According to r2SCAN, orthorhombic MnCoSi in Pnma has a unit cell volume of 144.1 Å³ and a number of atoms in the cell of 12. At the CHGNet 0.3.0 (machine-learned potential) level, L10 ZnPd in P4/mmm (remark: doubtful: it relaxed to a cell whose proportions differ from the given one's by over 8%) shows a unit cell volume (Z = 1) of 29.09 Å³. At the PET-OMAD-S (machine-learned potential) level, tetragonal CuAuCdGeTe4 in I-4 shows a unit cell volume of 472.8 Å³ and a number of atoms in the cell of 16. At the PET-OMAD-S (machine-learned potential) level, InAl3As2Sb2 in R3m shows a unit cell volume (hexagonal axes) of 655.5 Å³ and a number of formula units Z of 3. At the r2SCAN level, tetragonal SrYNO in P4/mmm shows a unit cell volume of 63.59 Å³ and a number of atoms in the cell of 4. At the OFR2 level, monoclinic SrS6 in C2/c shows a unit cell volume of 701.8 Å³ and a number of atoms in the cell of 28. According to PBEsol, Li19Nb3Ru2Te6 in P4mm has a unit cell volume of 1213 Å³, a number of atoms in the cell of 60 and a volume per atom of 20.22 Å³. At the r2SCAN+rVV10 level, trigonal Cs3CaMg2Cl9 in P-3m1 shows a unit cell volume of 408.0 Å³ and a number of formula units Z of 1. At the r2SCAN level, orthorhombic ZnBe3O4 in Pmn21 shows a unit cell volume (16 atoms) of 126.6 Å³. At the PET-OMat-S (machine-learned potential) level, orthorhombic MgCd in Pmma shows a unit cell volume of 86.30 Å³, a number of formula units Z of 2 and a volume per atom of 21.57 Å³. At the PBEsol level, orthorhombic GeS2 in Fdd2 shows a unit cell volume (72 atoms) of 1983 Å³. According to r2SCAN, NaCl-type MgSe has a unit cell volume (Z = 4) of 163.9 Å³ and a volume per atom of 20.49 Å³. At the r2SCAN level, triclinic Ga4Al2As3P3 in P1 shows a unit cell volume (12 atoms) of 258.1 Å³. According to r2SCAN, tetragonal Re2AlSi in P4mm has a unit cell volume of 54.64 Å³ and a number of atoms in the cell of 4. According to PBEsol, trigonal Al9Y3N2 in P-3m1 has a unit cell volume of 255.0 Å³, a number of formula units Z of 1 and a volume per atom of 18.21 Å³. According to r2SCAN, orthorhombic La2CeYTi2O10 in Pmn21 has a unit cell volume of 474.9 Å³, a number of formula units Z of 2 and a volume per atom of 14.84 Å³. According to PBEsol, monoclinic TaSbO5 in Pm has a unit cell volume of 96.15 Å³, a number of atoms in the cell of 7 and a volume per atom of 13.74 Å³. At the AM05 level, tetragonal In4NSb3 in I-42m shows a unit cell volume of 466.8 Å³ and a number of atoms in the cell of 16. According to r2SCAN, rhombohedral SnP3 in R-3m has a unit cell volume (hexagonal axes) of 511.0 Å³ and a number of atoms in the cell of 24. According to PBE, cubic Cu in Fm-3m has a unit cell volume of 48.02 Å³ and a number of atoms in the cell of 4. At the PET-OMat-S (machine-learned potential) level, tetragonal ZnSnSb2 in P-4m2 shows a unit cell volume (Z = 1) of 131.1 Å³. At the r2SCAN+rVV10 level, CuAu-ordered Ga2SbAs in P-4m2 shows a unit cell volume of 101.6 Å³ and a number of formula units Z of 1. According to r2SCAN+rVV10, SrCa2Pb4S7 in I4/mmm has a unit cell volume of 716.0 Å³, a number of atoms in the cell of 28 and a volume per atom of 25.57 Å³. At the MACE-MPA-0 (machine-learned potential) level, orthorhombic TiPd3Si5 in Imm2 shows a unit cell volume of 298.1 Å³ and a number of formula units Z of 2.